DFT results

Formula, Theory, Interfacial energy per unit area (γ_int) [J/m2]
"GdSi2/Si(110) metal-semiconductor junction, with segregated Sb", r2SCAN, 0.58
NbCrN/SiGe(100) metal-semiconductor junction, r2SCAN, 0.69
Ti2AlC/ZnTe(001) metal-semiconductor junction, r2SCAN, -0.02
ScAg/GaN(10-10) metal-semiconductor junction, r2SCAN, -1.47